First-principles data

Formula	Theory	Surface formation energy [J/m2]
chalcostibite copper antimony disulfide (015) surface	r2SCAN+D4	0.43